First-principles data

| Crystal | Symmetry | System | Functional | Remark | Result |
|---|---|---|---|---|---|
| Mg6Ag5Ga | Cmmm | - | r²SCAN | - | interband ε2 (0.5 eV) 105; interband ε2 (0.75 eV) 51; interband ε2 (1 eV) 31; interband ε2 (1.25 eV) 28; interband ε2 (1.5 eV) 32; interband ε2 (2 eV) 17 |
| ordered ZnSnS1.5Se0.5 | R3m, no. 160 | - | r²SCAN | doubtful: it relaxed to a cell whose proportions differ from the given one's by over 8% | elastic constant C13 4.22 GPa; elastic constant C33 9.91 GPa; elastic constant C44 3.31 GPa; Poisson's ratio (Hill average) 0.285 |
| PuNiSrO6 | C2/c, no. 15 | - | HSE06 | - | calculated band gap 2.4 eV |
| RbLaSiS4 | Pnma | - | r2SCAN+rVV10 | - | energy of formation -1.7 eV per atom |
| alumina(100) (C2/m) covered by silver indium telluride (001) (I-42d) | - | - | r2SCAN+rVV10 | - | work of separation 0.169 J/m²; shortest distance across 3.25 Å; interface dipole -0.00307 eV |
| WNb3(114) | Immm, no. 71 | - | r²SCAN | - | surface energy 2.8 J/m² |
| Mg5CdO6 | C2/m | Li on Cd's site | r2SCAN with HSE06 band edges | further charges may be stable | transition level above valence band (0/-1) 0.65 eV; transition level below conduction band (0/-1) 3.91 eV |
| C30H22N8O2 | P-1, no. 2 | - | HSE06 | - | calculated band gap 2.5 eV |
| YRuO3 | Pnma | - | GW (G0W0@r2SCAN) | - | quasiparticle weight at valence top 0.67; quasiparticle weight at conduction bottom 0.67 |
| graphene covered by zirconia(101) (P4_2/nmc) | - | - | r2SCAN+rVV10 | this method missed its lab check | electronic permittivity of the film along the normal 5.11 |
| La2Rh2Zn | Immm | - | r²SCAN | - | field gradient Vzz (Zn) 9.82 ×10²¹ V/m²; field gradient's asymmetry (Zn) 0.43; quadrupole coupling size (Zn) 29.0 MHz; highest NQR line (Zn) 8.40 MHz |
| TaPO5 | P4/nmm | at 20 GPa | r²SCAN | - | lattice constant a 6.261 Å; lattice constant c 3.844 Å; density 6.434 g/cm³; mean distance to the nearest neighbour 1.593 Å; shortest distance from O to its first shell of neighbours 1.506 Å; longest distance from O to its first shell of neighbours 1.812 Å |
| PtK2CsO2 | Pnnm, no. 58 | - | r2SCAN+rVV10 | - | Curie Weiss temperature 0.87 K |
| YPdPtAg | Pmmm | - | r²SCAN | - | mean Bader basin volume (Y) 13.2 Å³; mean Bader basin volume (Pd) 18.8 Å³; mean Bader basin volume (Pt) 22.2 Å³; mean Bader basin volume (Ag) 17.4 Å³ |
| AgIrS2O8 | C2/m, no. 12 | Cd-on-Ag substitution (Cd_{Ag}), growth conditions giving the lowest defect formation energy | r2SCAN with HSE06 band edges | further charges may be stable | formation energy with Fermi level in mid gap 1.93 eV |
| InGa2 | Fd-3m | Pb substituting for In, 1 in 8 | r²SCAN | - | substitution energy 0.0 eV |
| Cd2Hg2S3Se | Pm | - | rSCAN | doubtful: it includes the strain energy of another functional's geometry | energy of formation -0.5 eV per atom |
| ordered SnS1.5Te0.5 | P3m1, no. 156 | - | rev-vdW-DF2 | - | density of states within about 0.4 eV of the Fermi level 0.294 states/eV per atom |
| PtNi3Co2 | R-3m, no. 166 | - | HSE06 | - | calculated band gap 0.0 eV |
| Bi2Ba2KO7 | I4mm, no. 107 | - | r²SCAN | - | states at Fermi level with spin-orbit coupling 0.11 per eV per atom |
| In3Ca7N2 | Cmmm, no. 65 | - | r²SCAN | - | interband ε2 (3 eV) 12; interband ε2 (5 eV) 4.5 |
| SnRh2Te(001) | P2_1/m, no. 11 | - | RPBE | - | adsorption energy of H by RPBE -0.21 eV |
| Ga2Fe5Si | I4/mmm, no. 139 | - | TM | - | net moment 0.3 μB per atom |
| CrSiO2 | P2/c, no. 13 | - | r2SCAN+U | - | log moment slope with log volume 0.26; hydrostatic bulk modulus 148 GPa |